We ran r2SCAN+rVV10 on La5BaS6 (space group C2/m) and found that its hyperbolic bandwidth is 0.00 eV and its avg. Im ε_inter for λ from 800 to 2500 nm is 2.7.